Q: What does r2SCAN meta-GGA give for La2Zn2O5 (Pnma)?
A: The bulk over shear modulus is 2.87, the longitudinal sound speed is 5.29 km/s, the transverse sound speed is 2.58 km/s, the mean sound speed is 2.90 km/s, the Debye temperature is 359 K and the minimum lattice thermal conductivity is 1.0 W/(m K).

Q: What does r2SCAN meta-GGA give for monoclinic Ti2VPd8 (C2/m, monoclinic)?
A: The nearest neighbours (Ti–Pd) is 2.61 Å and the nearest neighbours (V–Pd) is 2.70 Å.

Q: What does r2SCAN meta-GGA give for monoclinic BiGa2AlO6 (C2/c, monoclinic)?
A: The hole mass (along b) is 1.1 m_e, the hole mass (normal to the ab plane) is 1.2 m_e and the hole mass (along a) is 8.2 m_e.

Task: estimate the r²SCAN+rVV10 result for tetragonal AuSnBi2 (P4/nmm, tetragonal).
Answer: nearest neighbours (Au–Sn) 2.78 Å, nearest neighbours (Au–Bi) 2.83 Å and nearest neighbours (Bi–Bi) 3.16 Å

Q: What does r²SCAN+rVV10 with HSE06 band edges give for niobium incorporated on the tungsten sublattice in hexagonal W2MoSe2S4 (P-6m2, hexagonal) (in the growth that favours it most)?
A: The formation energy with Fermi level at valence band top (charge 0) is 0.24 eV and the formation energy with Fermi level at valence band top (charge -1) is 0.35 eV.

Task: estimate the r2SCAN meta-GGA result for tetragonal MgNi3Zn2 (P4/mmm, tetragonal).
Answer: wavelength (dip in reflectance) 410 nm and reflectance (dip in reflectance) 31 %

Q: What does r²SCAN+rVV10 give for tetragonal Rb2ReBr2Cl4 (I4/mmm, tetragonal)?
A: The quadrupole coupling size (Re) is 343 MHz, the highest NQR line (Re) is 103 MHz, the field gradient Vzz (Br) is 31.3 ×10²¹ V/m², the field gradient's asymmetry (Br) is 0.00, the quadrupole coupling size (Br) is 234 MHz and the highest NQR line (Br) is 117 MHz.

Task: estimate the r²SCAN+DMFT at 600 K with no U on the anions, paramagnetic, from the conductivity under 0.5 eV result for tetragonal Nd3Ni2B2N3 (I4/mmm, tetragonal).
Answer: plasma energy of the conductivity under 0.5 eV by DMFT 4.43 eV

Task: estimate the MACE-MPA-0 (machine-learned potential) result for Ti3AsN2 (P63/mmc) (remark: without LO-TO splitting).
Answer: highest zone-center phonon 533 cm-1

Task: estimate the DFT (PBEsol) result for CsZr8W44Bi8 (P4/mmm).
Answer: density 14.30 g/cm³, energy above competing phases 76 meV/atom and states at Fermi level 0.38 per eV per atom

Task: estimate the PET-OMat-S (machine-learned potential) result for wurtzite-derived Mg2PN3 (-2% biaxial strain in the (100) plane).
Answer: energy relative to the unstrained cell 7.264 meV/atom and mean in-plane stress, positive in tension -5.344 GPa

Q: What does r²SCAN+rVV10 give for triclinic C18H13N5 (P-1, triclinic)?
A: The mean Bader charge (C) is 0.30 e, the mean Bader charge (H) is 0.07 e and the mean Bader charge (N) is -1.24 e.